DFT-r2SCAN gives Na3Er(PO4)2 (#12) a m*_DOS (electrons) of 0.49 m_e, a conduction-band effective DOS at 300 K of 8.6e+18 cm^-3, an energy separation to the next conduction band of 1.11 eV, an effective mass of a hole (m*h) of 4.4 m_e, a valence-band density-of-states effective mass of 7.0 m_e and an effective density of states in the valence band at 300 K of 4.7e+20 cm^-3.
r2SCAN+U predicts that filled skutterudite EuRu4Sb12 has an average europium spin moment with its induced spin polarisation included of 6.72 μB.